Computed values

orthorhombic SnGeO4 (space group Cmmm), Sn vacancy (V(Sn)) / r2SCAN with HSE06 band edges / photoluminescence linewidth at room temperature for recombination of a conduction-band electron with the defect in charge state +1: 0.54 eV
tetragonal Mg2NiAg (space group P4/mmm), neutral Ni vacancy (V(Ni)), supercell size: 32 atoms, reference: pure elements / DFT (LDA) (remark: doubtful: it includes the strain energy of another functional's geometry) / defect formation energy: 0.43 eV
monoclinic samarium orthophosphate, at a temperature of 300 K / DFT (r2SCAN) / intragranular κ_lat along the a axis (grain size 100 nm): 3.1 W m-1 K-1 / κL ∥ b (within one 100 nm grain): 2.6 W m-1 K-1 / κL along c in a single 100 nm grain: 2.9 W m-1 K-1
Y6RuTe2 (space group P-62m) / r2SCAN+rVV10 / real relative permittivity (n² − k²) at 633 nm: 1.1 / imaginary dielectric function ε2(633 nm): 13
tetragonal lanthanum niobate (space group I41/a), N at the O position (N(O)), optimal growth conditions for forming the defect / r2SCAN with HSE06 band edges (remark: further charges may be stable) / energy of formation for net charge +3 with the electron chemical potential at the VBM: -2.60 eV / energy of formation for net charge +2 with the electron chemical potential at the VBM: -1.26 eV / energy of formation for net charge +1 with the electron chemical potential at the VBM: 0.70 eV / energy of formation for net charge 0 with the electron chemical potential at the VBM: 2.55 eV / energy of formation for net charge -1 with the electron chemical potential at the VBM: 4.66 eV
orthorhombic KBa2BiO5 (space group Immm) / SG4 / lowest optical phonon frequency at Γ (imaginary shown as negative): -25.43 1/cm / ε∞ (isotropic average): 4.313 / orientationally averaged refractive index in the long-wavelength limit: 2.077
monoclinic Sr2CdC3N6 (space group C2/m) / PET-OMAD-S (machine-learned potential) / arithmetic mean of the Voigt and Reuss shear moduli: 16.70 GPa / VRH Young's modulus: 46.26 GPa / largest normal-mode wavenumber at the simulation cell's Brillouin-zone center: 2021 1/cm / energy of mixing ΔE_mix (reference states: CdCN2 and SrCN2, both in space group R-3m): 8.323 meV per atom / Poisson's ratio (Hill): 0.385 / polycrystalline longitudinal elastic wave velocity vl: 4.938 km/s
Zn3BeTe4 (space group I-42m), Be on Zn's site, site 4d at 0 0.5 0.25, in the growth that favours it most / r2SCAN+rVV10 with HSE06 band edges / energy of formation for net charge 0 with the electron chemical potential at the VBM: 0.04 eV